Simulation summary

Within GW (G0W0@r²SCAN), the (010) surface of InAlPSb (Cc) (12.7 Å thick layer) is found to have a calculated smallest direct gap of 2.205 eV.
Within r²SCAN+rVV10 with HSE06 band edges, Li replacing Zn (LiZn) in ordered Cd0.8Zn0.2Se (R3m) (remark: further charges may be stable) is found to have a unpaired electrons (charge 0) of 1 and a unpaired electrons (charge -1) of 0.00.
LuAuO (P4/nmm) was studied in PBEsol, where its formation energy equals -2.2 eV per atom.
Within r²SCAN+rVV10, FrCeCdTe3 (Cmcm) is found to have an electrons per atom (filled shells, Ce 5d) of 1.8, an electrons per atom (filled shells, Ce 4f) of 1.3, a band centre from the valence band top (filled shells, Ce 4f) of -0.16 eV, an electrons per atom (filled shells, Cd 4d) of 10, a band centre from the valence band top (filled shells, Cd 4d) of -8.99 eV and an electrons per atom (filled shells, Te 5s) of 1.8.
Within r²SCAN+U, Rb4NpF10 (I4/m) is found to have an electrons per atom (filled shells, Rb 4p) of 6.0, a band centre from the Fermi level (filled shells, Rb 4p) of -7.70 eV, an electrons per atom (filled shells, Np 6d) of 1.3, a band centre from the Fermi level (filled shells, Np 6d) of -4.38 eV and a band centre from the Fermi level (filled shells, Np 5f) of -2.40 eV.
Within r²SCAN+rVV10, the (100) surface of Co3Ga (I4/mmm) (3.6 Å thick layer) is found to have a work function of 4.5 eV.
Within r2SCAN, ZrPd5Au6 (Immm) is found to have a field gradient Vzz (Zr) of 2.05 ×10²¹ V/m², a field gradient's asymmetry (Zr) of 0.72, a quadrupole coupling size (Zr) of 8.73 MHz and a highest NQR line (Zr) of 2.42 MHz.
Ti3VN4 (Cmmm) (-0.75% biaxial strain in the (001) plane) was studied in PET-OMAD-S (machine-learned potential), where its energy relative to the unstrained cell equals 1.644 meV/atom and its mean in-plane stress, positive in tension equals -3.868 GPa.